{"formula": "Pb2Nb2O15Se4", "sg": "C2/c", "xc": "r²SCAN shifted to the HSE06 gap", "photon energy at which the direct absorption coefficient reaches 1 μm⁻¹ [eV]": 3.90, "computed optical absorption onset relative to Eg [eV]": 0.05, "photon energy at which the direct absorption coefficient reaches 10 μm⁻¹ [eV]": 4.85, "589 nm absorption coefficient due to k-conserving transitions [per μm]": 0.00, "theoretical maximum power conversion efficiency of a 0.5 μm thick solar cell from direct absorption [%]": 0.1}
{"formula": "VCsSbI6", "sg": "P312", "xc": "r²SCAN+U+rVV10 shifted to the HSE06 gap", "photon energy at which the direct absorption coefficient reaches 1 μm⁻¹ [eV]": 2.96, "computed optical absorption onset relative to Eg [eV]": 0.07, "photon energy at which the direct absorption coefficient reaches 10 μm⁻¹ [eV]": 3.05, "589 nm absorption coefficient due to k-conserving transitions [per μm]": 0.00, "theoretical maximum power conversion efficiency of a 0.5 μm thick solar cell from direct absorption [%]": 5.0}
{"formula": "KLi2BN2", "sg": "I4/mmm", "xc": "r²SCAN shifted to the HSE06 gap", "photon energy at which the direct absorption coefficient reaches 1 μm⁻¹ [eV]": 5.18, "computed optical absorption onset relative to Eg [eV]": 0.75, "photon energy at which the direct absorption coefficient reaches 10 μm⁻¹ [eV]": 5.91, "589 nm absorption coefficient due to k-conserving transitions [per μm]": 0.00, "theoretical maximum power conversion efficiency of a 0.5 μm thick solar cell from direct absorption [%]": 0.0}
{"formula": "Ni3MgF8", "sg": "R-3m", "xc": "r²SCAN+U+rVV10 shifted to the HSE06 gap", "photon energy at which the direct absorption coefficient reaches 1 μm⁻¹ [eV]": 6.33, "computed optical absorption onset relative to Eg [eV]": 0.26, "photon energy at which the direct absorption coefficient reaches 10 μm⁻¹ [eV]": 7.79, "589 nm absorption coefficient due to k-conserving transitions [per μm]": 0.00, "theoretical maximum power conversion efficiency of a 0.5 μm thick solar cell from direct absorption [%]": 0.0}